Calculations on the point defect Sn_Si in β-silicon nitride with DFT (r2SCAN) yield a (0/2-) charge transition level above the VBM of 3.55 eV.
Calculations on electrons in chalcopyrite CuGaSe2 (I-42d) with HSE06 + spin-orbit coupling yield a maximum S²σ/τ at room temperature of 1.3 ×10¹⁰ W/(m K² s), a maximum S²σ/τ at 600 K of 3.6 ×10¹⁰ W/(m K² s) and a maximum S²σ/τ at 900 K of 6.4 ×10¹⁰ W/(m K² s).
Calculations on Sr2FeGeO6 (Fm-3m) with hybrid DFT (HSE06) yield a calculated energy gap of 0.0 eV.
Calculations on CoSnZr (#62) with DFT (r2SCAN) yield a Zr-4d N(EF) per eV per Zr atom of 0.56, a Co-3d N(EF) per eV per Co atom of 0.70, a Sn-5s N(EF) per eV per Sn atom of 0.021 and a Sn-5p N(EF) per eV per Sn atom of 0.19.
With hybrid DFT (HSE06), we obtain for N on S's site in 2H-WS2 (P63/mmc) a M_tot (q = 0) of 1 μB and a M_tot (q = -1) of 0 μB.
With DFT (r2SCAN), we obtain for a neutral Pt vacancy in NbRh2Pt (P4/mmm) (32-atom cell) an average outward relaxation of the first-neighbor shell around the defect of -0.051 angstrom and a maximum change in position of a host atom of 0.088 angstrom.
Calculations on Y2MnSe4 (Fd-3m) with r²SCAN+rVV10 yield a 11 component of the elastic stiffness tensor in Voigt notation of 79.4 GPa, a 12 component of the elastic stiffness tensor in Voigt notation of 49.9 GPa and a 44 component of the elastic stiffness tensor in Voigt notation of 25.9 GPa.
With DFT (r2SCAN), we obtain for Li2Pd(IO3)6 (P3) a ΔE_hull of 0.0 meV atom⁻¹, an E_coh per atom of 2.99 eV/atom, a mass density of 4.95 g/cm³ and a formation enthalpy with spin-orbit coupling of -0.534 eV/atom.
With DFT (r2SCAN), we obtain for Tc6IrSi (P-6) an E_f of -0.2 eV/atom.
With r²SCAN+rVV10, we obtain for AsLa4P2Te (#10) a 11 component of the elastic stiffness tensor in Voigt notation of 125 GPa, a 12 component of the elastic stiffness tensor in Voigt notation of 38.5 GPa, a 13 component of the elastic stiffness tensor in Voigt notation of 53.3 GPa, a 22 component of the elastic stiffness tensor in Voigt notation of 127 GPa, a 23 component of the elastic stiffness tensor in Voigt notation of 53.4 GPa and a 33 component of the elastic stiffness tensor in Voigt notation of 112 GPa.
With rev-vdW-DF2, we obtain for Au2SiSb (R3m) a calculated energy gap of 0.0 eV.
Calculations on antimonene on GaGeTe with r²SCAN+rVV10 yield an E_bind of 11.4 meV/Å^2, an interlayer distance of 3.92 angstrom and a dipole-induced potential step at the interface of 0.0672 eV.